Calculated properties

RuSi4P4 (P1)
functional: DFT (r2SCAN)
minimum silicon–phosphorus bond distance d_min: 2.22 angstrom
minimum ruthenium–silicon bond distance d_min: 2.34 angstrom